Computed values

[rigid-ion Morse (force field)] Mg4Ti2SiGeO12 in R3: unit cell volume (hexagonal axes) = 604.3 Å³, number of atoms in the cell = 60, volume per atom = 10.07 Å³
[DFT (PBEsol)] As3In5P2 in #5: unit cell volume = 540.6 Å³, number of formula units Z = 2
[DFT (PBEsol)] CMoN2Nb2 in #156: unit cell volume (6 atoms) = 63.12 Å³, volume per atom = 10.52 Å³
[HSE06+D3] trigonal elemental selenium: unit cell volume (3 atoms) = 88.55 Å³
[SevenNet-0 (machine-learned potential)] C15 Ni2Y: unit cell volume = 370.3 Å³, number of formula units Z = 8
[PET-OMat-S (machine-learned potential)] TaSiAs in P4/nmm: unit cell volume = 97.96 Å³, number of atoms in the cell = 6, volume per atom = 16.33 Å³
[hybrid DFT (HSE06)] Bi2Te2O7 in C2/m: unit cell volume = 387.4 Å³, number of formula units Z = 2
[r2SCAN+rVV10] STe4Zr3 in #166: unit cell volume (hexagonal axes) = 648.7 Å³, number of formula units Z = 3
[DFT (PBE)] BeTiB in P-6m2: unit cell volume = 29.29 Å³, number of formula units Z = 1
[MACE-MPA-0 (machine-learned potential)] CaGePRh2 in #107: unit cell volume (Z = 2) = 171.5 Å³
[DFT (r2SCAN)] Hf2NiP in #11: unit cell volume (Z = 2) = 128.7 Å³
[DFT (LDA)] MgO6SSr2 in #225: unit cell volume = 406.8 Å³, number of atoms in the cell = 40
[PBE+U] Ni2O4Rb2Zn in #15: unit cell volume (Z = 4) = 581.0 Å³, volume per atom = 16.14 Å³
[DFT (LDA)] gallium monosulfide in #139: unit cell volume (8 atoms) = 137.7 Å³
[MACE-MPA-0+D3(BJ) (machine-learned potential)] HfO8Ti3 in #71: unit cell volume = 263.8 Å³, number of formula units Z = 2, volume per atom = 10.99 Å³
[r2SCAN+rVV10] Mo5P3 in #38: unit cell volume = 237.0 Å³, number of formula units Z = 2
[r2SCAN+rVV10] BrFN2Ti2 in #129: unit cell volume = 193.2 Å³, number of atoms in the cell = 12, volume per atom = 16.10 Å³
[rev-vdW-DF2] ScBN2 in Cm: unit cell volume = 308.5 Å³, number of atoms in the cell = 24, volume per atom = 12.85 Å³
[DFT (PBEsol)] magnesium germanium nitride in #166: unit cell volume (hexagonal axes, Z = 3) = 113.5 Å³
[DFT (r2SCAN)] Sc5Ni2 in C2/c: unit cell volume (28 atoms) = 563.6 Å³
[DFT (PBE)] perovskite DyNiO3 in #62: unit cell volume = 215.2 Å³, number of atoms in the cell = 20
[DFT (PBEsol)] FeIr3 in Pm-3m: unit cell volume = 53.52 Å³, number of formula units Z = 1, volume per atom = 13.38 Å³
[DFT (r2SCAN)] Bi5Ca4Na7 in #82: unit cell volume (Z = 2) = 1064 Å³
[PET-OMat-S+D3(BJ) (machine-learned potential)] LaLuN2 in #123: unit cell volume = 63.32 Å³, number of atoms in the cell = 4